Calculated properties

InLaPo₂ in Amm2, #38; r²SCAN+rVV10; unit cell volume (8 atoms): 264.5 Å³
spinel Ni₃O₄; PBE+U; unit cell volume: 512.0 Å³; number of atoms in the cell: 56
GaIn₃SbAs₃ in Pmm2, #25; LDA; unit cell volume: 223.8 Å³; number of atoms in the cell: 8
Al₃Re₂Ge in Amm2, #38; r2SCAN; unit cell volume (Z = 2): 171.5 Å³
NbTi₃Zr₄Ge₄ in I4̄2m, #121; r2SCAN; unit cell volume (24 atoms): 437.9 Å³
Ni₂AuSr₂ in Immm, #71; PBEsol; unit cell volume (Z = 2): 210.2 Å³
V₂Ti in I4/mmm, #139; r²SCAN+rVV10; unit cell volume: 91.38 Å³; number of formula units Z: 2
Pd₅Co₄ in I4/mmm, #139; MACE-MPA-0 (machine-learned potential); unit cell volume (Z = 2): 246.4 Å³; volume per atom: 13.69 Å³
Ir₄GeSi in P4mm, #99; PBEsol; unit cell volume: 87.34 Å³; number of atoms in the cell: 6
NbS₂Cl₂ in P1̄, #2; r²SCAN+rVV10; unit cell volume: 220.3 Å³; number of atoms in the cell: 10
Ba2CaIrO6 in Fm-3m; SevenNet-0 (machine-learned potential); unit cell volume (40 atoms): 606.5 Å³; volume per atom: 15.16 Å³
Sn₂Ni₃Pt₃ in P4̄m2, #115; PBEsol; unit cell volume (Z = 1): 114.9 Å³
TiSi₂ in I4/mmm, #139; LAK; unit cell volume (6 atoms): 85.14 Å³; volume per atom: 14.19 Å³
CsW2S6 in Fd-3m; PET-MAD-S 1.6 (machine-learned potential); unit cell volume: 1944 Å³; number of atoms in the cell: 72
LaSbN2I2 in Pmm2; vdW-DF; unit cell volume: 186.4 Å³; number of formula units Z: 1
NbP₄ in P4/mmm, #123; PBE; unit cell volume (Z = 1): 83.78 Å³; volume per atom: 16.76 Å³
CdHg4S4Se in Imm2; MACE-MPA-0 (machine-learned potential); unit cell volume: 554.5 Å³; number of formula units Z: 2
Zr₃HfO₈ in P4̄m2, #115; MACE-MPA-0 (machine-learned potential); unit cell volume: 139.8 Å³; number of atoms in the cell: 12
AuNaRbBr₄ in Pmmm, #47; PBEsol; unit cell volume: 225.6 Å³; number of formula units Z: 1
Sn₅Ge₃O₈ in Cm, #8; rVV10; unit cell volume (32 atoms): 557.8 Å³
Co₂BaGeO₆ in C2/m, #12; r²SCAN+U; unit cell volume: 260.2 Å³; number of formula units Z: 2
Ni₄Ti₃ZrGe₄ in P4̄3m, #215; r2SCAN; unit cell volume: 183.6 Å³; number of formula units Z: 1
Pb₂TeI₂ in R3̄m, #166; vdW-DF3-opt2; unit cell volume (hexagonal axes): 583.8 Å³; number of formula units Z: 3; volume per atom: 38.92 Å³
MgZn2-type Os₂Ce; r2SCAN; unit cell volume: 218.7 Å³; number of formula units Z: 4; volume per atom: 18.22 Å³
ZrSiO₄ in Fmmm, #69; rigid-ion Morse (force field); unit cell volume: 1205 Å³; number of formula units Z: 8
BiSbSe₂Te in Cm, #8; PBE+D3(BJ); unit cell volume (10 atoms): 289.6 Å³; volume per atom: 28.96 Å³
ReBiO₄ in C2/c, #15; r2SCAN; unit cell volume: 319.2 Å³; number of formula units Z: 4; volume per atom: 13.30 Å³
GeTa₄O₁₂ in I4̄, #82; r2SCAN; unit cell volume (34 atoms): 441.3 Å³
TiSnSi2O8 in P3m1; SevenNet-l3i5 (machine-learned potential); unit cell volume (Z = 1): 261.8 Å³; volume per atom: 21.82 Å³
TaP in P6̄2m, #189; rev-vdW-DF2; unit cell volume (Z = 3): 107.6 Å³; volume per atom: 17.93 Å³
Ba₂NaB₁₇C in P4mm, #99; r2SCAN; unit cell volume: 222.6 Å³; number of atoms in the cell: 21
ZrTa3C4 in Pmmm; PET-MAD-S 1.6 (machine-learned potential); unit cell volume: 92.44 Å³; number of formula units Z: 1